Computed values

compound & space group & functional & magnetic moment [μB/atom] \\
\hline
Ga3 Nb1 Sc2 & Cmmm & r2SCAN & 0.00 \\